Computed values

InGa3PBi2Sb (Cm, #8) by DFT (PBE) → volume of the conventional unit cell 490.4 Å³, number of formula units Z 2, volume per atom 30.65 Å³
InAu2Sb (Pmmm) by r2SCAN meta-GGA → unit cell volume (Z = 1) 92.08 Å³, volume per atom 23.02 Å³